{"compound": "YCoZn2", "space_group": "Cmcm", "method": "DFT-r2SCAN", "volume [Å³/atom]": 17.1}
{"compound": "AgCuGa2Se2Te2", "space_group": "C2, no. 5", "method": "HISS", "calculated band gap [eV]": 1.67}
{"compound": "Nb4RhTa5", "space_group": "P4/mmm, no. 123", "method": "DFT-r2SCAN", "elastic constant (C11) [GPa]": 270, "elastic constant (C12) [GPa]": 185, "elastic constant (C13) [GPa]": 155, "elastic constant (C33) [GPa]": 282, "elastic constant (C44) [GPa]": 47.6, "elastic constant (C66) [GPa]": 55.1}
{"compound": "AgAl3Sr", "space_group": "I4mm, no. 107", "method": "DFT-r2SCAN", "unscreened plasma energy of free electrons [eV]": 5.46, "least unscreened plasma energy over polarisations [eV]": 5.27, "lowest plasmon [eV]": 12.31, "plasmonic quality −ε1/ε2 at 633 nm": 0.28, "sunlight absorbed by an opaque piece [%]": 39, "daylight through a 10 nm film [%]": 26}
{"compound": "Br2GePr2", "space_group": "P-3m1, no. 164", "method": "r²SCAN+rVV10 shifted to the HSE06 gap", "remark": "4f levels left out", "calculated onset above band gap [eV]": 0.28, "onset of direct absorption at 10 per μm [eV]": 0.79, "direct absorption at 589 nm [per μm]": 32, "efficiency of an ideal solar cell 0.5 μm thick by direct absorption [%]": 10.0}
{"compound": "B4O12PuSc3", "space_group": "C2, no. 5", "method": "DFT-r2SCAN", "energy above hull [meV/atom]": 6, "cohesive energy [eV/atom]": 6.94, "density [g/cm³]": 4.64, "formation energy with spin-orbit coupling [eV/atom]": -3.229}
{"compound": "CaTiSiO5", "space_group": "C2/c", "method": "vdW-DF2", "isotropic shear modulus [GPa]": 69.9, "isotropic Young's modulus [GPa]": 176, "isotropic Poisson's ratio": 0.257, "elastic constant C11 [GPa]": 180, "elastic constant C12 [GPa]": 71.6, "elastic constant C13 [GPa]": 59.6}
{"compound": "nickel selenite", "space_group": "Pnma, no. 62", "method": "r²SCAN+U", "electron density of states mass [m_e]": 6.0, "effective density of conduction states at 300 K [per cm³]": 3.7e+20, "distance to the next conduction band of its spin [eV]": 0.00, "hole mass [m_e]": 3.3, "hole density of states mass [m_e]": 5.1, "effective density of valence states at 300 K [per cm³]": 2.9e+20}
{"compound": "trigonal tellurium", "method": "PBE0", "calculated least direct gap [eV]": 1.85, "experimental value": "band gap 0.33 eV"}
{"compound": "F6SrTe", "space_group": "C2/m, no. 12", "method": "DFT-r2SCAN", "gap slope with pressure [meV/GPa]": -230, "calculated gap slope with log volume [eV]": 5.24, "calculated least direct gap slope with log volume [eV]": 4.49, "hydrostatic bulk modulus [GPa]": 22.8}
{"compound": "Rb2UO4", "space_group": "I4/mmm", "method": "DFT-r2SCAN", "static dielectric constant": 11.2}
{"compound": "PdPt2Sc3", "space_group": "P-3m1, no. 164", "method": "DFT-r2SCAN", "states at Fermi level with spin-orbit coupling [per eV per atom]": 0.55}
{"compound": "RbFe(HPO3)2", "space_group": "P63mc", "method": "r²SCAN+U and HSE06", "largest shear thickness coupling k2 [%]": 2.6, "largest clamped film e31f [C/m²]": 0.14, "largest harvesting figure [GPa]": 0.42}
{"compound": "Ag2Fe2O5S2Sr3", "space_group": "I4/mmm, no. 139", "method": "DFT-r2SCAN", "energy above hull [meV/atom]": 27, "cohesive energy [eV/atom]": 4.83, "density [g/cm³]": 5.64}
{"compound": "C2H5N5", "space_group": "P21/c", "method": "r²SCAN+rVV10", "energy above hull [meV/atom]": 218, "cohesive energy [eV/atom]": 4.27, "density [g/cm³]": 1.65}
{"compound": "wurtzite aluminum nitride", "system": "Be_{Al}-C_{N} pair", "method": "PBE0", "remark": "Be_Al–C_N(+4) may not be converged; C_N(+4) may not be converged", "binding energy (positive if they attract) (Be_Al(0) + C_N(+4) → Be_Al–C_N(+4)) [eV]": 3.83}
{"compound": "BaO3Pd", "space_group": "P6_3mc, no. 186", "method": "DFT-r2SCAN", "static dielectric constant": 15.0}
{"compound": "Hf3ZrV8", "space_group": "P3m1", "method": "DFT-r2SCAN", "magnetisation [T]": 0.23, "spin polarisation at Fermi level [%]": -21}
{"compound": "Au3Mg", "space_group": "I4/mmm", "system": "+2% uniaxial strain along [001], other dimensions held", "method": "DFT-r2SCAN", "density of states within about 0.2 eV of the Fermi level [states/eV per atom]": 0.284, "mean Fermi velocity [10⁵ m/s]": 12.19, "energy relative to the unstrained cell [meV/atom]": 3.214, "uniaxial stress, positive in tension [GPa]": 2.954}
{"compound": "Immm CsO(010) on Fd-3m Si(111), fit 4", "method": "r²SCAN+rVV10 with HSE06 band edges", "valence offset (film less substrate) [eV]": -0.233, "conduction offset (film less substrate) [eV]": 1.88}
{"compound": "Zr2N", "space_group": "P-31m", "system": "(11-22) surface", "method": "DFT-r2SCAN", "surface energy [J/m2]": 1.94}
{"compound": "Ag3Ba4Ga", "space_group": "Pmm2, no. 25", "system": "(001) surface, Ba termination above Ag", "method": "DFT-r2SCAN", "work function [eV]": 2.18}
{"compound": "Sr2MgWN4", "space_group": "Pmmn", "system": "holes", "method": "HSE06+SOC", "Seebeck coefficient at 900 K (doping 1e+18 per cm³) [μV/K]": 806, "Seebeck coefficient at 900 K (doping 1e+19 per cm³) [μV/K]": 608, "Seebeck coefficient at 900 K (doping 1e+20 per cm³) [μV/K]": 410, "Seebeck coefficient at 900 K (doping 1e+21 per cm³) [μV/K]": 219}
{"compound": "ordered CdTe0.5Se0.5", "space_group": "I-42d, no. 122", "method": "r²SCAN+rVV10 and r²SCAN", "elastic constant (C11) [GPa]": 58.7, "elastic constant (C12) [GPa]": 42.8, "elastic constant (C13) [GPa]": 43.0, "elastic constant (C33) [GPa]": 58.9, "elastic constant (C44) [GPa]": 20.7, "elastic constant (C66) [GPa]": 20.1}
{"compound": "layered perovskite F4MgRb2", "system": "[100] axis strained uniaxially by +3%", "method": "DFT-r2SCAN", "lowest optical phonon at the zone centre (negative if imaginary) [cm⁻¹]": 81.36}
{"compound": "Pd2RhTe6", "space_group": "P-31m, no. 162", "method": "r²SCAN+rVV10", "states at the Fermi level per eV per atom of its element (Pd 4d)": 0.21, "states at the Fermi level per eV per atom of its element (Rh 4d)": 0.20, "states at the Fermi level per eV per atom of its element (Te 5s)": 0.022, "states at the Fermi level per eV per atom of its element (Te 5p)": 0.34}
{"compound": "face-centered cubic palladium", "method": "r²SCAN+SOC", "orbital moments (spins along a, Pd) [μB]": 0.059}
{"compound": "C17H15CuNO4", "space_group": "P-1, no. 2", "method": "r²SCAN+rVV10", "field gradient Vzz (N) [×10²¹ V/m²]": -7.34, "field gradient's asymmetry (N)": 0.12, "quadrupole coupling size (N) [MHz]": 3.63, "highest NQR line (N) [MHz]": 2.83, "field gradient Vzz (Cu) [×10²¹ V/m²]": -18.1, "field gradient's asymmetry (Cu)": 0.02}
{"compound": "Ag3Zr", "space_group": "Pmmn, no. 59", "method": "DFT-r2SCAN", "unscreened plasma energy of free electrons [eV]": 3.81, "least unscreened plasma energy over polarisations [eV]": 3.27, "lowest plasmon [eV]": 10.31, "plasmonic quality −ε1/ε2 at 633 nm": 0.08, "sunlight absorbed by an opaque piece [%]": 44, "daylight through a 10 nm film [%]": 29}
{"compound": "CuScSe2", "space_group": "I-42d, no. 122", "method": "PET-OMat-S (machine-learned potential)", "shear modulus (Hill average) [GPa]": 9.58, "Young's modulus (Hill average) [GPa]": 27.24, "elastic constant C11 [GPa]": 65.38, "elastic constant C12 [GPa]": 51.58, "elastic constant C13 [GPa]": 54.53, "elastic constant C33 [GPa]": 72.03}
{"compound": "BrCl2K3", "space_group": "P-3m1, no. 164", "method": "r²SCAN+rVV10", "energy above hull [meV/atom]": 2, "cohesive energy [eV/atom]": 3.33, "density [g/cm³]": 2.33}
{"compound": "AuPSe", "space_group": "Pca2_1, no. 29", "method": "r²SCAN+rVV10", "elastic constant (C44) [GPa]": 46.7, "elastic constant (C55) [GPa]": 10.2, "elastic constant (C66) [GPa]": 6.5}